Cs$_{2}$Te$_{2}$ (cesium telluride) (Pbam) was studied in r2SCAN + SOC (remark: The undoped crystal's own electrons and holes change the coefficient by 10 μV/K or more up to 10¹⁸ per cm³ at 900 K, and the second set's often at heavier doping and lower temperature too. Those values hang on the gap, and on giving electrons and holes the same relaxation time. r2SCAN usually makes a gap too narrow. HSE06 gives these bands a gap of 1.74 eV), where its thermoelectric power of the undoped crystal parallel to the a axis at 600 K equals -550 μV/K, its thermoelectric power of the undoped crystal parallel to the a axis at 900 K equals -243 μV/K, its undoped thermopower at 600 K with ∇T along b equals -680 μV/K, its undoped thermopower at 900 K with ∇T along b equals -613 μV/K, its intrinsic S$_{cc}$(600 K) equals 786 μV/K and its intrinsic S$_{cc}$(900 K) equals 565 μV/K.
Sr$_{2}$C$_{3}$ (strontium carbide) (Fdd2) was studied in HSE06 + SOC, where its thermoelectric power of the undoped crystal parallel to the a axis at 900 K equals -278 μV/K, its undoped thermopower at 900 K with ∇T along b equals -576 μV/K and its intrinsic S$_{cc}$(900 K) equals 212 μV/K.
Within r2SCAN + SOC, Ba$_{2}$SrSnO (barium strontium tin oxide) (Imma) (remark: The undoped crystal's own electrons and holes change the coefficient by 10 μV/K or more up to 10¹⁹ per cm³ at 300 K, up to 10²⁰ at 600 K and up to 10²⁰ at 900 K, and the second set's often at heavier doping and lower temperature too. Those values, of which some even have their sign reversed, hang on the overlap, and on giving electrons and holes the same relaxation time. r2SCAN can close a real gap. HSE06 gives these bands no gap) is found to have a Seebeck coefficient α at room temperature without doping of -19 μV/K, a Seebeck coefficient α at 600 K without doping of 6 μV/K and a Seebeck coefficient α at 900 K without doping of 10 μV/K.
Sr$_{2}$BiAlS$_{5}$ (strontium bismuth aluminum sulfide) (Cmc2$_{1}$) was studied in r2SCAN + SOC, where its thermoelectric power of the undoped crystal parallel to the a axis at 900 K equals -406 μV/K, its undoped thermopower at 900 K with ∇T along b equals -274 μV/K and its intrinsic S$_{cc}$(900 K) equals 1042 μV/K.
Within HSE06 + SOC, KLi$_{2}$As (potassium lithium arsenide) (Pmmn) is found to have a thermoelectric power of the undoped crystal parallel to the a axis at 900 K of 272 μV/K, an undoped thermopower at 900 K with ∇T along b of -530 μV/K and an intrinsic S$_{cc}$(900 K) of -860 μV/K.
Within r2SCAN + SOC, ZnRh$_{2}$Se$_{4}$ (zinc rhodium selenide) (Fd$\bar{3}$m) (remark: The undoped crystal's own electrons and holes change the coefficient by 10 μV/K or more up to 10¹⁹ per cm³ at 600 K and up to 10²⁰ at 900 K, and the second set's often at heavier doping and lower temperature too. Those values, of which some even have their sign reversed, hang on the gap, and on giving electrons and holes the same relaxation time. r2SCAN usually makes a gap too narrow. HSE06 gives these bands a gap of 1.17 eV) is found to have a Seebeck coefficient α at room temperature without doping of -736 μV/K, a Seebeck coefficient α at 600 K without doping of -421 μV/K and a Seebeck coefficient α at 900 K without doping of -327 μV/K.
CuNbO$_{3}$ (copper niobium oxide) (P2$_{1}$/c) was studied in r2SCAN + SOC (remark: The undoped crystal's own electrons and holes change the coefficient by 10 μV/K or more up to 10¹⁸ per cm³ at 600 K and up to 10²⁰ at 900 K, and the second set's often at heavier doping and lower temperature too. Those values, of which some even have their sign reversed, hang on the gap, and on giving electrons and holes the same relaxation time. r2SCAN usually makes a gap too narrow. HSE06 gives these bands a gap of 1.80 eV), where its Seebeck coefficient α at 600 K without doping equals -501 μV/K and its Seebeck coefficient α at 900 K without doping equals -429 μV/K.
BiLa$_{3}$O$_{4}$Se$_{3}$ (Amm2) was studied in r2SCAN + SOC, where its thermoelectric power of the undoped crystal parallel to the a axis at 900 K equals 774 μV/K, its undoped thermopower at 900 K with ∇T along b equals 193 μV/K and its intrinsic S$_{cc}$(900 K) equals -389 μV/K.
Al$_{2}$SiTe (I$\bar{4}$2d) was studied in r2SCAN + SOC (remark: The undoped crystal's own electrons and holes change the coefficient by 10 μV/K or more up to 10¹⁸ per cm³ at 900 K, and the second set's often at heavier doping and lower temperature too. Those values hang on the gap, and on giving electrons and holes the same relaxation time. r2SCAN usually makes a gap too narrow. HSE06 gives these bands a gap of 1.45 eV), where its Seebeck coefficient α at 600 K without doping equals -136 μV/K and its Seebeck coefficient α at 900 K without doping equals -81 μV/K.
Within r2SCAN + SOC, hexagonal Ge$_{2}$Sb$_{2}$Te$_{5}$ (remark: The undoped crystal's own electrons and holes change the coefficient by 10 μV/K or more up to 10¹⁸ per cm³ at 300 K, up to 10¹⁹ at 600 K and up to 10²⁰ at 900 K, and the second set's often at heavier doping and lower temperature too. Those values hang on the gap, and on giving electrons and holes the same relaxation time. r2SCAN usually makes a gap too narrow. HSE06 gives these bands a gap of 0.25 eV) is found to have an intrinsic S$_{cc}$(600 K) of 253 μV/K.
chalcopyrite CuInSe2 (I-42d) was studied in r2SCAN + SOC (remark: The undoped crystal's own electrons and holes change the coefficient by 10 μV/K or more up to 10¹⁹ per cm³ at 300 K, up to 10²⁰ at 600 K and up to 10²⁰ at 900 K, and the second set's often at heavier doping and lower temperature too. Those values, of which some even have their sign reversed, hang on the gap, and on giving electrons and holes the same relaxation time. r2SCAN can close a real gap), where its thermoelectric power of the undoped crystal parallel to the a axis at room temperature equals -66 μV/K, its thermoelectric power of the undoped crystal parallel to the a axis at 600 K equals -68 μV/K, its thermoelectric power of the undoped crystal parallel to the a axis at 900 K equals -61 μV/K, its intrinsic S$_{cc}$(300 K) equals -60 μV/K, its intrinsic S$_{cc}$(600 K) equals -61 μV/K and its intrinsic S$_{cc}$(900 K) equals -51 μV/K.
Within HSE06 + SOC, ordered Cd$_{0.2}$Zn$_{0.8}$Se (R3m) is found to have a Seebeck coefficient α at 900 K without doping of -789 μV/K.
Within r2SCAN + SOC, anti-NiAs-type BRh (remark: The undoped crystal's own electrons and holes change the coefficient by 10 μV/K or more up to 10²¹ per cm³ at 300 K, up to 10²¹ at 600 K and up to 10²¹ at 900 K, and the second set's often at heavier doping and lower temperature too. Those values hang on the overlap, and on giving electrons and holes the same relaxation time. r2SCAN can close a real gap. HSE06 gives these bands no gap) is found to have a thermoelectric power of the undoped crystal parallel to the a axis at room temperature of 1 μV/K, a thermoelectric power of the undoped crystal parallel to the a axis at 600 K of 3 μV/K, a thermoelectric power of the undoped crystal parallel to the a axis at 900 K of 5 μV/K, an intrinsic S$_{cc}$(300 K) of -2 μV/K, an intrinsic S$_{cc}$(600 K) of -4 μV/K and an intrinsic S$_{cc}$(900 K) of -7 μV/K.
Within HSE06 + SOC, Ag$_{2}$SiTe$_{4}$Zn (I$\bar{4}$) is found to have a Seebeck coefficient α at 900 K without doping of -162 μV/K.
AgAsPtS$_{2}$ (Cmc2$_{1}$) was studied in HSE06 + SOC, where its Seebeck coefficient α at 600 K without doping equals -176 μV/K and its Seebeck coefficient α at 900 K without doping equals -139 μV/K.
As$_{2}$Ge$_{3}$Te$_{6}$ (R3m) was studied in HSE06 + SOC, where its Seebeck coefficient α at 600 K without doping equals 39 μV/K and its Seebeck coefficient α at 900 K without doping equals 22 μV/K.
Within r2SCAN + SOC, As2Se3 (R-3m) (remark: The undoped crystal's own electrons and holes change the coefficient by 10 μV/K or more up to 10¹⁸ per cm³ at 600 K and up to 10¹⁹ at 900 K, and the second set's often at heavier doping and lower temperature too. Those values, of which some even have their sign reversed, hang on the gap, and on giving electrons and holes the same relaxation time. r2SCAN usually makes a gap too narrow. HSE06 gives these bands a gap of 0.74 eV) is found to have a thermoelectric power of the undoped crystal parallel to the a axis at room temperature of -398 μV/K, a thermoelectric power of the undoped crystal parallel to the a axis at 600 K of -196 μV/K, a thermoelectric power of the undoped crystal parallel to the a axis at 900 K of -130 μV/K, an intrinsic S$_{cc}$(300 K) of 505 μV/K, an intrinsic S$_{cc}$(600 K) of 258 μV/K and an intrinsic S$_{cc}$(900 K) of 147 μV/K.
BPSi$_{2}$ (I$\bar{4}$2d) was studied in HSE06 + SOC, where its thermoelectric power of the undoped crystal parallel to the a axis at 600 K equals -180 μV/K, its thermoelectric power of the undoped crystal parallel to the a axis at 900 K equals -108 μV/K, its intrinsic S$_{cc}$(600 K) equals 526 μV/K and its intrinsic S$_{cc}$(900 K) equals 379 μV/K.
Within HSE06 + SOC, Au2SeS (Cm) is found to have a zero-doping Seebeck coefficient at room temperature in the third most conductive principal direction of 262 μV/K, a zero-doping Seebeck coefficient at 600 K in the third most conductive principal direction of 189 μV/K and a zero-doping Seebeck coefficient at 900 K in the third most conductive principal direction of 137 μV/K.
Within HSE06 + SOC, BaSn$_{2}$O$_{3}$ (barium tin oxide) (C2/c) is found to have an intrinsic Seebeck coefficient along the direction of highest electrical conductivity at 900 K of 711 μV/K, an intrinsic Seebeck coefficient along the second most conductive axis at 900 K of -730 μV/K and a zero-doping Seebeck coefficient at 900 K in the third most conductive principal direction of -303 μV/K.
Bi2OSe2 (P4/nmm) was studied in HSE06 + SOC, where its thermoelectric power of the undoped crystal parallel to the a axis at room temperature equals -253 μV/K, its thermoelectric power of the undoped crystal parallel to the a axis at 600 K equals -141 μV/K and its thermoelectric power of the undoped crystal parallel to the a axis at 900 K equals -93 μV/K.
Ag6Te2Se (C2/m) was studied in r2SCAN + SOC (remark: The undoped crystal's own electrons and holes change the coefficient by 10 μV/K or more up to 10¹⁹ per cm³ at 300 K, up to 10²⁰ at 600 K and up to 10²⁰ at 900 K, and the second set's often at heavier doping and lower temperature too. Those values, of which some even have their sign reversed, hang on the gap, and on giving electrons and holes the same relaxation time. r2SCAN usually makes a gap too narrow. HSE06 gives these bands a gap of 0.07 eV), where its Seebeck coefficient α at room temperature without doping equals -75 μV/K, its Seebeck coefficient α at 600 K without doping equals -55 μV/K and its Seebeck coefficient α at 900 K without doping equals -49 μV/K.
Within r2SCAN + SOC, DyMoB$_{4}$ (dysprosium molybdenum boride) (Pbam) (remark: The undoped crystal's own electrons and holes change the coefficient by 10 μV/K or more up to 10¹⁸ per cm³ at 300 K, up to 10¹⁹ at 600 K and up to 10²⁰ at 900 K, and the second set's often at heavier doping and lower temperature too. Those values, of which some even have their sign reversed, hang on the gap, and on giving electrons and holes the same relaxation time. r2SCAN usually makes a gap too narrow. In the DFT code and without spin-orbit coupling, HSE06 gives these bands a gap of 0.49 eV) is found to have a Seebeck coefficient α at room temperature without doping of 48 μV/K, a Seebeck coefficient α at 600 K without doping of 9 μV/K and a Seebeck coefficient α at 900 K without doping of -13 μV/K.
CuScZrS$_{4}$ (copper scandium zirconium sulfide) (Imma) was studied in r2SCAN + SOC (remark: The undoped crystal's own electrons and holes change the coefficient by 10 μV/K or more up to 10¹⁹ per cm³ at 300 K, up to 10²⁰ at 600 K and up to 10²⁰ at 900 K, and the second set's often at heavier doping and lower temperature too. Those values, of which some even have their sign reversed, hang on the gap, and on giving electrons and holes the same relaxation time. r2SCAN usually makes a gap too narrow. HSE06 gives these bands a gap of 0.74 eV), where its intrinsic S$_{cc}$(300 K) equals -71 μV/K, its intrinsic S$_{cc}$(600 K) equals -6 μV/K and its intrinsic S$_{cc}$(900 K) equals 20 μV/K.